First-principles data

With MACE-MPA-0+D3(BJ) (machine-learned potential), we obtain for Sc2In2AlN5 (space group C2/m) a cell volume of 225.2 Å³ and a number of formula units Z of 2.

With rVV10, we obtain for ZnAu2F8 (space group C2/m) a cell volume of 311.2 Å³ and a number of formula units Z of 2.

Calculations on BaP2HfO6 (space group R-3) with r²SCAN yield a cell volume (hexagonal axes) of 448.0 Å³, a number of formula units Z of 3 and a volume per atom of 14.93 Å³.

Calculations on Cs12BaSn5I12 (space group P3m1) with r²SCAN yield a cell volume (30 atoms) of 1592 Å³.

Calculations on Cs3Ag2PuBr9 (space group P-3m1) with r²SCAN+U yield a cell volume (Z = 1) of 532.0 Å³.

With r²SCAN, we obtain for Al7P3As2Sb2 (space group R3m) a cell volume (hexagonal axes, Z = 3) of 990.3 Å³.

Calculations on Au3Ga3S3Te2Se (space group P31m) with HSE06+D3(BJ) yield a cell volume of 273.6 Å³ and a number of atoms in the cell of 12.

With HISS+SOC, we obtain for BaPdZn2 (space group R-3m) a cell volume (hexagonal axes, 12 atoms) of 296.9 Å³ and a volume per atom of 24.74 Å³.

With GGA-PBEsol, we obtain for Ag2Pd3 (space group Fmmm) a cell volume of 306.1 Å³, a number of atoms in the cell of 20 and a volume per atom of 15.30 Å³.

Calculations on RbGeTaS5 (space group P-1) with r²SCAN+rVV10 yield a cell volume of 396.0 Å³, a number of atoms in the cell of 16 and a volume per atom of 24.75 Å³.

With PET-OMAD-S+D3(BJ) (machine-learned potential), we obtain for InGa2Sb3 (space group I-4m2) a cell volume of 352.6 Å³ and a number of atoms in the cell of 12.

Calculations on Fe2NiPt (space group P4/mmm) with EAM (force field) yield a cell volume of 46.99 Å³, a number of atoms in the cell of 4 and a volume per atom of 11.75 Å³.

With GGA-PBEsol, we obtain for SrPt2Al9 (space group P6/mmm) a cell volume of 228.9 Å³ and a number of atoms in the cell of 12.

Calculations on Cr2In (space group I4/mmm) with GAM yield a cell volume (Z = 2) of 87.70 Å³.

With PET-MAD-S 1.6 (machine-learned potential), we obtain for ZrPtPd2 (space group Cmcm) a cell volume (16 atoms) of 259.4 Å³.

With HSE, we obtain for YZn2 (space group P-62m) a cell volume (9 atoms) of 182.8 Å³.

With GGA-PBEsol, we obtain for ScTi2Zn6 (space group P6/mmm) a cell volume (9 atoms) of 136.8 Å³ and a volume per atom of 15.20 Å³.

Calculations on Y2W3O12 (space group P-1) with r²SCAN yield a cell volume of 460.4 Å³ and a number of atoms in the cell of 34.

With r²SCAN, we obtain for LiCu2Si (space group Fm-3m) a cell volume of 185.3 Å³, a number of atoms in the cell of 16 and a volume per atom of 11.58 Å³.

With rigid-ion Morse (force field), we obtain for rock-salt SrO (space group Fm-3m) a cell volume (Z = 4) of 136.2 Å³ and a volume per atom of 17.03 Å³.

Calculations on KZn2Po2 (space group P-1) with r²SCAN yield a cell volume of 2621 Å³, a number of formula units Z of 16 and a volume per atom of 32.76 Å³.

With PET-OMat-S (machine-learned potential), we obtain for Sc4Pt2PdLi (space group R-3m) a cell volume (hexagonal axes) of 435.0 Å³ and a number of atoms in the cell of 24.

Calculations on indium monoarsenide (InAs) with revTPSS yield a cell volume (8 atoms) of 227.7 Å³.

With GGA-PBE, we obtain for lanthanum disilicide (LaSi2) (space group P6/mmm) a cell volume (Z = 1) of 65.10 Å³.